First-principles data

## Na3PmAc2Te6 (space group C2/m)
r2SCAN+rVV10 results
energy offset between the first and second valence bands: 0.00 eV

## CeH2P2O6 (space group No. 164), sheet, 2-layer-thick film
r2SCAN+D4 results
cleavage energy E_cl: 0.25 J m⁻²

## YMgAlSe4 (space group No. 74), substitutional beryllium on the aluminum site (Be_{Al}), defect formation energy minimized over growth conditions
r2SCAN+rVV10 with HSE06 band edges results
E_form (E_F at midgap): 1.15 eV

## RbAgMn2Br6 (space group C2/c)
r2SCAN+U+rVV10 results
formation enthalpy: -1.16 eV per atom

## Y3IrNi2Al3(10-10) surface (space group No. 189), 18.1 Å thick film
GGA-PBEsol results
density of states within about 0.2 eV of the Fermi energy: 0.858 states/eV per atom

## YAg2Zn2 (space group No. 139)
SG4 results
remark: without LO-TO splitting
highest optical phonon frequency at Γ: 240 1/cm

## Ba3RhSe5 (space group No. 127)
r2SCAN meta-GGA results
total magnetic moment per atom: 0.00 μ_B/atom

## Mn3Si2Te6 (space group No. 163)
r2SCAN+rVV10 results
formation enthalpy: -0.35 eV per atom

## TiSi2(001) [Fddd] on a PbF2(111) [Fm-3m] substrate
r2SCAN+rVV10 results
remark: this method failed a lab check: work of separation
ideal work of separation (W_sep): 1.16 J m⁻²

## InAlSb2 (space group P-4m2), Mg on Al's site
HSE06 hybrid DFT results
acceptor ionization energy (0/1-): 0.03 eV
acceptor level (0/1-) below E_c: 1.23 eV

## CaZn2F6 (space group No. 12), electrons
HSE06 + SOC results
thermopower at 900 K for a doping level of 1e+18 cm⁻³: -560 μV/K
thermopower at 900 K for a doping level of 1e+19 cm⁻³: -362 μV/K
thermopower at 900 K for a doping level of 1e+20 cm⁻³: -176 μV/K

## SrGeBr6 (space group No. 166)
DFT-LDA results
remark: doubtful: it includes the strain energy of another functional's geometry
formation enthalpy: -1.31 eV per atom